orthorhombic AuTaS3 in Pnma by r2SCAN meta-GGA => energy offset between the first and second valence bands 0.00 eV
C8H7N3O3 in Cc by r²SCAN+rVV10 => hole mass parallel to the c-axis 1.6 m_0, hole effective mass along b 5.7 m_0, mh* normal to the bc plane 44 m_0
C-type scandium oxide, Si on the O site by r²SCAN with HSE06 band edges (remark: further charges may be stable) => ZPL energy for hole capture by the 0 charge state 3.43 eV
tetragonal BePt3S4 in P4_2/mmc by G₀W₀@r²SCAN (with r²SCAN's spin-orbit coupling added) => calculated direct bandgap Eg,dir (G0W0 with SOC) 1.80 eV, calculated Eg,dir − Eg (G0W0+SOC) 0.00 eV
monoclinic MgCr3O9 (11-2) in Cc, O-terminated, with O, a half-occupied layer of O and CrO beneath, from the bulk band edges by HSE06 hybrid DFT => VBM depth below vacuum 8.32 eV
orthorhombic Ba3Cu2O5 in Pmmn by r2SCAN meta-GGA => E_form -2.06 eV atom⁻¹
tetragonal Bi2Cu2O2SeS in P4mm by r2SCAN meta-GGA => maximum longitudinal piezoelectric stress coefficient 0.96 C m⁻², piezoelectric coefficient d33 maximized over crystal orientation 9.5 pC/N, maximum shear piezoelectric response d_shear 18.4 pC/N, magnitude of dh 9.1 pC/N, maximum longitudinal piezoelectric voltage coefficient 22.8 mV m/N, maximum k_t² 2.3 %
monoclinic Co3Bi2S2 in C2/m by r²SCAN+rVV10 => shortest Co–S bond length 2.14 Å, shortest Co–Bi bond length 2.69 Å
monoclinic NaPr2(SO4)2F3 in C2/c by r2SCAN meta-GGA => shear modulus μ 45.7 GPa, elastic modulus 118 GPa, lateral contraction ratio ν 0.29, theoretical density 4.57 g/cm3, bulk modulus −V(∂P/∂V) 92.2 GPa, universal anisotropy 0.21
tetragonal YbRu2Si2 in I4/mmm by r2SCAN meta-GGA => Yb 5d partial density of states at the Fermi level per eV per Yb atom 0.48, Yb 4f partial density of states at the Fermi level per eV per Yb atom 3.56, Ru 4d partial density of states at the Fermi level per eV per Ru atom 0.57, Si 3p partial density of states at the Fermi level per eV per Si atom 0.20
CaAu2F12 in P-4m2, electrons by HSE06 with spin–orbit coupling => thermopower at 600 K for a doping level of 1e+18 cm⁻³ -700 μV K⁻¹, thermopower at 600 K for a doping level of 1e+19 cm⁻³ -502 μV K⁻¹, thermopower at 600 K for a doping level of 1e+20 cm⁻³ -309 μV K⁻¹, thermopower at 600 K for a doping level of 1e+21 cm⁻³ -141 μV K⁻¹
orthorhombic Cu2SnSeS2 in Cmc2_1 by HSE06 hybrid DFT => calculated lowest direct bandgap 0.60 eV, calculated fundamental gap including spin–orbit effects 0.60 eV, calculated SOC-corrected minimum direct gap 0.60 eV
tetragonal KLiSe in P4/nmm by r2SCAN meta-GGA => me* (∥ ab) 0.33 m_0, me* along c 0.28 m_0
CaScAu2Pb2 in P-3m1 by r²SCAN+rVV10 => volume 23.8 A^3/atom
tetragonal ScZr4 in I4/m by r2SCAN meta-GGA => EFG tensor eigenvalue Vzz for Sc -0.19 ×10²¹ V/m², scandium electric field gradient (EFG) asymmetry parameter 0.00, Sc quadrupolar coupling magnitude 1.00 MHz, highest pure quadrupole resonance frequency of scandium 0.215 MHz, EFG tensor eigenvalue Vzz for Zr -0.80 ×10²¹ V/m², zirconium electric field gradient (EFG) asymmetry parameter 0.16
cubic In4As3P in P-43m by r²SCAN+rVV10 => square root of the per-axis mean-square displacement (MSD) of In at 0 K 0.042 Å, square root of the per-axis mean-square displacement (MSD) of As at 0 K 0.042 Å, square root of the per-axis mean-square displacement (MSD) of P at 0 K 0.050 Å
trigonal TlMgUCl6 in P-31c by r²SCAN+U => energy above the ground-state hull 49 meV/atom, theoretical density 3.97 g/cm3
MgV6O5F19 in P1 by r²SCAN+U+rVV10 => shortest V–O bond length 1.57 Å, shortest V–F bond length 1.71 Å, shortest Mg–F bond length 1.91 Å
tetragonal CuPt2Zn in I-4m2 by DFT (PBEsol) => volume 13.8 A^3/atom
Li4RhPdTl2 in P-4m2 by r2SCAN meta-GGA => real part of the dielectric constant at a wavelength of 633 nm -9.2, optical dielectric constant (imaginary part, 633 nm) 9.3
tetragonal BaSrAg2S2F2 in P4mm by r2SCAN meta-GGA => no 2.242, nc 2.009
tetragonal BaCu2GaSe4 in I-42m by r2SCAN meta-GGA => EFG tensor eigenvalue Vzz for Ba -1.09 ×10²¹ V/m², barium electric field gradient (EFG) asymmetry parameter 0.00, Ba quadrupolar coupling magnitude 6.22 MHz, highest pure quadrupole resonance frequency of barium 3.11 MHz, EFG tensor eigenvalue Vzz for Cu 1.21 ×10²¹ V/m², copper electric field gradient (EFG) asymmetry parameter 0.00
Heusler ScCu2Ga in Fm-3m by r2SCAN meta-GGA => ħΩ_p 5.1 eV, rms Fermi velocity 0.66 ×10⁶ m/s, N(EF) for both spins 0.33 per eV per atom, electron-phonon coupling strength 0.36, electron–phonon transport coupling constant λtr 0.39, phonon energy at 50% of the integrated transport EPC strength λtr 11 meV
CdZnO2 in I41/amd by DFT (PBEsol) => bulk modulus B0 160 GPa